| formula | space group | method | C_V at 50 K [J/(mol K)] | C_V at 100 K [J/(mol K)] | C_V at 200 K [J/(mol K)] | C_V at 298 K [J/(mol K)] | C_V at 600 K [J/(mol K)] | C_V at 1000 K [J/(mol K)] | experiment |
|---|---|---|---|---|---|---|---|---|---|
| SrVO2(PO4) | P21/c | r²SCAN | 25.2 | 64.8 | 120.6 | 153.0 | 197.1 | 213.3 | - |
| rhombohedral strontium chromium selenide SrCr4Se8 | R-3m | r2SCAN+rVV10 | 104 | 214 | 289 | 307 | 320 | 322 | - |
| monoclinic Ag3PO4 | C2/c | r²SCAN | 57.6 | 93.6 | 131.2 | 152.8 | 181.6 | 192.8 | Ag3PO4 (P-43n): heat capacity = 37.5 cal/(mol K) (293 to 325 K, mean over temperature range) |
| orthorhombic Na2CoGeO4 | Pmn21 | r2SCAN+U | 25.6 | 68.8 | 127.2 | 156.0 | 185.6 | 194.4 | - |
| orthorhombic La2Rh3Sn5 intermetallic | Ibam | r²SCAN | 107 | 189 | 231 | 241 | 247 | 249 | - |
| rhombohedral MnZr4(PO4)6 | R-3 | r2SCAN+U | 98 | 245 | 448 | 570 | 752 | 822 | - |
| SrGd2O4 | Pnma | r²SCAN | 32.2 | 77.0 | 128.1 | 149.8 | 167.3 | 172.2 | - |
| triclinic molybdenum fluoride MoF4 | P1 | r2SCAN+U+rVV10 | 16.0 | 42.0 | 80.5 | 99.5 | 117.0 | 122.0 | - |
| Ag3SbF12 | P-1 | r²SCAN | 101 | 195 | 294 | 339 | 381 | 392 | - |
| triclinic ScPSe2S2 | P-1 | r2SCAN+rVV10 | 37.2 | 77.4 | 116.4 | 132.0 | 144.6 | 147.6 | - |
| Sm3TaO7 | C2221 | r²SCAN | 44 | 102 | 180 | 220 | 257 | 268 | - |
| CaFe2PN | Cmcm | r²SCAN | 11.0 | 45.0 | 87.5 | 104.0 | 118.5 | 122.5 | - |
| RbS3 | P-1 | r2SCAN+rVV10 | 43.6 | 65.6 | 82.8 | 90.0 | 96.8 | 98.8 | - |
| AuGa2 | Fm-3m | r²SCAN | 33.3 | 57.9 | 69.9 | 72.6 | 74.4 | 74.7 | - |
| Zr2Cu2In | P42/mnm | r²SCAN | 38.0 | 85.5 | 112.5 | 119.0 | 123.5 | 124.0 | - |
| Mn2TaS6 | C2/m | r2SCAN+rVV10 | 42.3 | 104.4 | 176.4 | 199.8 | 217.8 | 222.3 | - |